Calculated properties

Crystal; Symmetry; System; Theory; Result; measured
1T-S2Ta; #164; -; optB86b-vdW; net magnetic moment μ 0.00 Bohr magnetons per atom; -
CrO5Ti; #9; (100)-oriented surface, nonmagnetic calculation; r2SCAN+rVV10; surface energy 0.58 J/m^2; -
dolomite-type B2BaO6Ti; -; -; r2SCAN+rVV10; "crystal density 4.24 g/cm3; formation energy ΔEcp relative to the most competing phases 8 meV/atom; energy of cohesion 6.78 eV/atom"; -
Al3CuNi; #156; -; DFT-PBEsol; "single-crystal elastic constant C33 294.2 GPa; single-crystal elastic constant C44 87.03 GPa; unscreened plasma energy averaged over polarisation directions 5.664 eV; ωp (basal plane) 5.971 eV; c-axis unscreened plasma energy 4.995 eV; bulk resistivity × MFP, directional mean 14.42 10⁻¹⁶ Ω m²"; -
SbF3; C2/c; -; r2SCAN+rVV10; "crystal density 4.25 g/cm3; formation energy ΔEcp relative to the most competing phases 38 meV/atom; energy of cohesion 3.84 eV/atom"; "SbF3 (Ama2): cohesive energy 352 kcal/mol, or 3.82 eV per atom (298 K); SbF3 (orthorhombic, Ama2): density 4.379 g/cm³ (294 K)"
AlBPSb; #156; constrained to the GaBPSb lattice; DFT-PBEsol; calculated band gap 0.61 eV; -
BeIrMo; #62; -; DFT-r2SCAN; net magnetic moment μ 0.00 Bohr magnetons per atom; -
InPb2Rh3; #191; -; r2SCAN+rVV10; average volume per atom 20.2 A^3/atom; -